First-principles data

r2SCAN+rVV10 gives orthorhombic La2Te2S [Cmc21] an rms displacement of S along the a axis at 298 K of 0.094 Å, an rms displacement u_rms of S along [010] at T = 298 K of 0.100 Å and a root mean square atomic displacement (S, ∥ c, 298 K) of 0.104 Å.

r2SCAN with HSE06's shift predicts that non-crystalline Hf0.67Si0.16Ti0.09Zr0.08O2 (remark: a learned potential made the glass) has a calculated Tauc band gap of 4.298 eV and a RI at 633 nm of 2.040.

r2SCAN+rVV10 predicts that rhombohedral La2OS2 [R-3m] has a ρ_calc of 4.86 g/cm³, a ΔE vs. competing phases of 131 meV per atom and an E_coh per atom of 6.37 eV atom⁻¹.

r2SCAN with HSE06 band edges predicts that Mg vacancy in MgB9N [R-3m] (remark: further charges may be stable) has a (-1/-2) charge transition level above the VBM of 1.06 eV and a (-1/-2) charge transition level below the CBM of 1.31 eV.

r2SCAN gives Zr2ZnSb [P21/m] a Bader volume averaged over Zr sites of 16.9 Å3, a Bader volume averaged over Zn sites of 20.1 Å3 and a Bader volume averaged over Sb sites of 28.9 Å3.

GIPAW in r2SCAN-L, on the structure from r2SCAN predicts that LaBiHf2O7 [Cc] (element: O) has an average ¹⁷O chemical shift of 342 ppm and a maximum ¹⁷O magnetic shielding span (σ33 − σ11) of 295 ppm.

r2SCAN+rVV10 predicts that monoclinic SnTa2Te4 (tin tantalum telluride) [P21/c] has a Pugh's ductility index (B/G) of 1.65, a compressional wave velocity of 2.87 km s⁻¹, a transverse acoustic velocity of 1.66 km s⁻¹, an average sound velocity of 1.85 km s⁻¹, a Debye temperature (ΘD) of 181 K and a κL,min of 0.37 W/(m·K).

r2SCAN+rVV10 gives TlZnRuCl6 [P312] an energy above hull (E_hull) of 52 meV per atom, an E_coh per atom of 3.15 eV atom⁻¹, a ρ_calc of 4.11 g/cm³ and a formation energy per atom including spin-orbit coupling of -1.067 eV atom⁻¹.